Simulation summary

V2SiTe4 (P21/c) by HSE06 => calculated electronic band gap 1.20 eV
NaSbP₂S₆ (P2₁/c, no. 14) by HSE06 => calculated electronic band gap 2.80 eV
Ni₃(SeO₃)₃·H₂O (P-1, no. 2) by HSE06 => calculated electronic band gap 4.55 eV
Zn3AsCl2I (Pm), on the lattice of Zn3PCl2I by DD-RSH-CAM => calculated electronic band gap 2.94 eV
Ni9Sb2As (P4/mmm) by r2SCAN => calculated electronic band gap 0.00 eV
scandium magnesium antimonide (ScMg₂Sb) (P4/mmm, no. 123) by r2SCAN => calculated electronic band gap 0.00 eV
Fe5Pd5Pt2 (C2/m) by HSE06 => calculated electronic band gap 0.00 eV
potassium cobalt tantalum nitride (K₃Co₂TaN₄) (P-1, no. 2) by PBEsol => calculated electronic band gap 0.38 eV
plutonium oxide (Pu₇O₁₂) (R-3, no. 148) by HSE06 => calculated electronic band gap 0.50 eV
V4W4Mo5 (C2/m) by r2SCAN => calculated electronic band gap 0.00 eV
NbMo₃Se₆Te₂ (P3m1, no. 156), under 6 GPa pressure by r2SCAN => calculated electronic band gap 0.00 eV
mercury cadmium telluride (HgCd₂Te₃) (Imm2, no. 44) by HSE06 => calculated electronic band gap 1.04 eV
intermetallic Ba₂PtCu (R3m, no. 160), under biaxial strain of -2.25% in the (0001) plane by HISS => calculated electronic band gap 0.00 eV
potassium copper sulfide (KCuS) (Pnma, no. 62) by r2SCAN+D3(BJ)-ATM => calculated electronic band gap 1.93 eV
Ga3AsS3 (Cmc21) by HSE06 => calculated electronic band gap 2.57 eV
Cs2EuP4O12 (I-4) by HSE06 => calculated electronic band gap 3.18 eV